{"compound": "body-centered cubic W(110)/rhombohedral AgScO₂(011̄2) interface, lattice match 2", "method": "r2SCAN+rVV10", "remark": "this method failed a lab check: work of separation", "work of separation [J m-2]": 2.44}
{"compound": "ordered In₀.₈Al₀.₂P", "space_group": "I4̄m2", "method": "revTPSS", "m_h* (harmonic average over directions) [m₀]": 0.190}